DFT results

Sc5RhAu4 (P4/mmm) was studied in PBEsol+DMFT, where its electronic heat capacity coefficient γ equals 16.35 mJ/(mol K²). SmRu₂Ge₂ (I4/mmm) was studied in PBEsol+DMFT, where its electronic heat capacity coefficient γ equals 6.115 mJ/(mol K²). LaSmRh₄Si₄ (Cmmm) ((010) in-plane biaxial strain of -1%) was studied in PBEsol+DMFT, where its electronic heat capacity coefficient γ equals 13.19 mJ/(mol K²). Within PBEsol+DMFT, CaRhCoP2 (I-4m2) is found to have an electronic heat capacity coefficient γ of 11.570 mJ/(mol K²). In₂CuO₄ (I4/mmm) was studied in PBEsol+DMFT, where its electronic heat capacity coefficient γ equals 14.588 mJ/(mol K²). Nb₂Sn (I4/mmm) was studied in PBEsol+DMFT, where its electronic heat capacity coefficient γ equals 3.777 mJ/(mol K²). Within PBEsol+DMFT, CaNi₄Sb₂(1 0 0) (P4₂/mnm) (11.3 Å slab) is found to have an electronic heat capacity coefficient γ of 20.853 mJ/(mol K²). Mn₃Co (P6₃/mmc) was studied in PBEsol+DMFT, where its electronic heat capacity coefficient γ equals 20.412 mJ/(mol K²). Within PBEsol+DMFT, IrPd₈ (I4/mmm) is found to have an electronic heat capacity coefficient γ of 41.013 mJ/(mol K²). Within PBEsol+DMFT, TaCo2Al (Fm-3m) (-1.5% uniaxial strain along [110]) is found to have an electronic heat capacity coefficient γ of 20.028 mJ/(mol K²). Within PBEsol+DMFT, AlB2-type chromium diboride (CrB2) is found to have an electronic heat capacity coefficient γ of 18.894 mJ/(mol K²). When it is measured, the Sommerfeld coefficient is 13.59 mJ/(mol K²). MoB (I41/amd) was studied in PBEsol+DMFT, where its electronic heat capacity coefficient γ equals 1.632 mJ/(mol K²). As measured, MoB (phase not stated) has a Sommerfeld coefficient of 2.32 mJ/(mol K²). ZrCoNiZn (I4̄m2) was studied in PBEsol+DMFT, where its electronic heat capacity coefficient γ equals 12.128 mJ/(mol K²). Within PBEsol+DMFT, CaRuO₃ (calcium ruthenium trioxide) (P6₃22) is found to have an electronic heat capacity coefficient γ of 17.815 mJ/(mol K²). When CaRuO3 (Pnma) is measured, the Sommerfeld coefficient is 84 mJ/(mol K²) (polycrystal, specific heat). Sc₂IrCo (Fm3̄m) was studied in PBEsol+DMFT, where its electronic heat capacity coefficient γ equals 6.152 mJ/(mol K²). The (001) surface of Ti2Co7 (Fmmm) (5.8 Å film) was studied in PBEsol+DMFT, where its electronic heat capacity coefficient γ equals 85.176 mJ/(mol K²). Within PBEsol+DMFT, CaRhFeAsP (Imm2) is found to have an electronic heat capacity coefficient γ of 8.140 mJ/(mol K²).